DFT results

corundum-type Mg4Ta2O9 by r2SCAN with HSE06 band edges (remark: only lower bounds) → p type limit above valence band 1.68 eV, n type limit below conduction band 0.47 eV
CoAsS (space group Pmn21) by r2SCAN with HSE06 band edges → p type limit above valence band -0.73 eV, n type limit below conduction band -0.29 eV